Calculated properties

We ran hybrid DFT (HSE06) on InHf2O5F in Imm2 and found that its total magnetic moment per formula unit is 0.00 μB. We ran DFT (r2SCAN) on TaCo3 in No. 194 and found that its total magnetic moment per formula unit is 0.00 μB.